| Formula | Symmetry | System | Theory | Remark | Result |
|---|---|---|---|---|---|
| LuGa2AlO6 | R-3 | - | PBEsol | - | effective mass of electrons 0.33 m0 |
| Ge2Bi2Te3Se3 | Cm | - | LDA | - | formation energy referenced to the P-31m phases of GeBiTe3 and GeBiSe3 7.023 meV per atom; polycrystalline shear modulus in the Voigt-Reuss-Hill approximation 14.55 GPa; E_VRH 37.06 GPa; ω_max(Γ) of the simulation cell 298.3 cm-1; ν_H 0.274 |
| Ag3Al | Pm-3m | in the unit cell of Ag3In | PBEsol | - | electron-phonon mass enhancement parameter λ 0.508; electronic mean free path ℓ at 300 K 10.59 nm |
| Sr3MgV2O9 | P-3m1 | - | r2SCAN | has imaginary modes; without LO-TO splitting | maximum zone-center phonon frequency (no LO-TO splitting) 845 cm-1 |
| CsK2VBr8 | P2/m | - | r2SCAN+rVV10 | - | average net Bader charge per Cs atom 0.87 e; average net Bader charge per K atom 0.85 e; average net Bader charge per V atom 1.71 e; average net Bader charge per Br atom -0.53 e |
| tetragonal lead titanate | - | iron interstitial | r2SCAN with HSE06 band edges | further charges may be stable | PL band width W(300 K) for electron capture by the +3 state 0.52 eV |
| ordered Rb0.5K0.5F3 | C2/m | - | r2SCAN | - | net spin moment 0.00 μB/atom |
| α-quartz GeO2 | P3121 | vacancy of Ge next to a vacancy of O | HSE06 | the host may rearrange around v_Ge–v_O(-4); v_Ge–v_O(-4) may not be converged; v_Ge–v_O can rearrange into a lower defect | total magnetisation (charge state -4) 0 μ_B |
| Mg2ScSn | P4/mmm | at 6 GPa | r2SCAN | - | lowest zone-centre optic mode frequency (negative when imaginary) 161.7 cm-1 |
| CaNiGeH | P4/nmm | - | r2SCAN | - | Ni quadrupolar coupling magnitude 1.88 MHz; highest Ni NQR frequency 0.938 MHz; EFG tensor eigenvalue V_zz for Ge 3.70 ×10²¹ V/m²; η_Q(Ge) 0.00; Ge quadrupolar coupling magnitude 17.5 MHz; highest Ge NQR frequency 2.92 MHz |
| InAlPAs | Pmn2_1 | in the unit cell of InGaPAs | r2SCAN | - | nearest-neighbor distance averaged over all atoms 2.430 Å; ⟨d⟩ from the Al site to its 4 NNs 2.441 Å |
| TlCuPO4 | C2/c | - | r2SCAN | - | convex hull distance ΔE_hull 0.0 meV per atom; crystal binding energy relative to isolated atoms 4.66 eV per atom; theoretical density 5.76 g/cm^3; heat of formation with spin-orbit effects included -1.676 eV per atom |